At the r2SCAN level, AlCo2Gd2 in No. 71 shows a field gradient Vzz (Gd) of -12.4 ×10²¹ V/m², a field gradient's asymmetry (Gd) of 0.79, a quadrupole coupling size (Gd) of 380 MHz, a highest NQR line (Gd) of 209 MHz, a field gradient Vzz (Co) of 0.94 ×10²¹ V/m² and a field gradient's asymmetry (Co) of 0.90.
According to rev-vdW-DF2, SnS2O8 in No. 12 (at 1 GPa) has a mean electron mass of 0.75 electron masses.
At the WC level, the (11-20) surface of Ga5N2PAs2 in No. 160 (7.3 Å film) (remark: doubtful: it includes the strain energy of another functional's geometry) shows a surface energy of 0.4 J/m².
At the PBEsol+D4 level, Rb6OTe2 in No. 164 shows a lowest optical phonon at the zone centre (negative if imaginary) of 26.33 cm⁻¹, a mean electronic relative permittivity of 4.236 and a long-wavelength refractive index (mean over directions) of 2.058.
At the r²SCAN+U level, Ba2LaMoO6 in P21/c shows an elastic constant (C11) of 184 GPa, an elastic constant (C12) of 115 GPa, an elastic constant (C13) of 105 GPa, an elastic constant (C22) of 185 GPa, an elastic constant (C23) of 70.4 GPa and an elastic constant (C33) of 204 GPa.
According to r2SCAN, Ti2S3 in P21/m has an absorption of a small sphere in water (400 to 700 nm) of 14 μm²/μm³ and an absorption of a small sphere in water (700 to 1350 nm) of 11 μm²/μm³.
According to r2SCAN, a Rh_Ge center in A15 Nb3Ge in No. 223 (25% Rh) has a lattice constant a of 5.144 Å, a mean distance from the doped site to its 12 nearest neighbours of 2.909 Å and a change in volume per atom of -0.188 %.
At the r²SCAN+rVV10 level, K3Pb2US6 in C2/m shows an energy above hull of 0.0 meV/atom, a cohesive energy of 4.14 eV/atom, a density of 4.88 g/cm³ and a formation energy with spin-orbit coupling of -1.322 eV/atom.
According to HSE06 with spin–orbit coupling, conduction-band electrons in TeS2 in No. 5 has a Seebeck coefficient at 900 K (doping 1e+18 per cm³) of -698 μV/K, a Seebeck coefficient at 900 K (doping 1e+19 per cm³) of -500 μV/K, a Seebeck coefficient at 900 K (doping 1e+20 per cm³) of -308 μV/K and a Seebeck coefficient at 900 K (doping 1e+21 per cm³) of -144 μV/K.
At the r²SCAN+rVV10 level, KTlSiS3 in C2/m shows a mean Bader charge (K) of 0.85 e, a mean Bader charge (Tl) of 0.61 e, a mean Bader charge (Si) of 2.68 e and a mean Bader charge (S) of -1.38 e.
According to HSE06, ZnPd2Ca2 in No. 71 has a density of states within about 0.2 eV of the Fermi level of 0.335 states/eV per atom.
At the HSE06 level, Ca6N2Te3 in No. 167 shows a calculated least direct gap of 2.85 eV, a calculated band gap with spin-orbit coupling of 2.77 eV and a calculated least direct gap with spin-orbit coupling of 2.77 eV.
At the r2SCAN level, NbH2/GaN(0001) shows an interface energy of -0.30 J/m².
According to r²SCAN with spin–orbit coupling, holes in GeSi2O6 in No. 15 has a highest power factor over relaxation time (300 K) of 6.9 ×10¹⁰ W/(m K² s), a highest power factor over relaxation time (600 K) of 14 ×10¹⁰ W/(m K² s) and a highest power factor over relaxation time (900 K) of 17 ×10¹⁰ W/(m K² s).
According to r2SCAN, InNb2Ti4 in No. 12 has a site moments (Nb) of -0.11 μB and a site moments (In) of -0.05 μB.
At the PET-MAD-S 1.6 (machine-learned potential) level, K3NaN4F2 in Cm shows a volume of 17 Å³ per atom.
According to r2SCAN, Y4O4S3 in No. 38 (remark: signs depend on the cell's orientation) has a Pockels coefficient (r13) of 2.79 pm/V, a Pockels coefficient (r51) of 1.14 pm/V, a Pockels coefficient (r33) of 0.92 pm/V, a Pockels coefficient (r42) of 0.16 pm/V and a Pockels coefficient (r23) of -0.10 pm/V.
According to r²SCAN+U, LiNbO3-type ScFeO3 in No. 161 has a distance to the next valence band of its spin of 0.00 eV.
According to DD-RSH-CAM, a La_Ca center in MgCaBaAsP in No. 36 (remark: further charges may be stable) has a transition level above valence band (+1/0) of 1.45 eV and a transition level below conduction band (+1/0) of 0.02 eV.
At the r²SCAN+rVV10 level, Mg(ClO4)2·2H2O in No. 12 (remark: has imaginary modes; without LO-TO splitting) shows a top optical phonon of 3798 cm⁻¹.
At the r²SCAN+rVV10 level, C12H12ClCuN4O4S4 in No. 2 shows a mean Bader basin volume (Cl) of 5.3 Å³.
According to r²SCAN+U shifted to the HSE06 gap, CeLaNa2F8 in No. 119 has a refractive index at 589 nm (across c) of 1.46 and a refractive index at 589 nm (along c) of 1.47.
According to PBEsol, Cr2Y2C3 in No. 12 (+1% biaxial strain in the (001) plane) has a volume of 13 Å³ per atom.
According to r2SCAN, RhLaSrO4 in No. 107 has a shear modulus of 68.6 GPa, a Young's modulus of 180 GPa, a Poisson ratio of 0.31, a density of 6.72 g/cm³, a hydrostatic bulk modulus of 157 GPa and a universal anisotropy index of 1.4.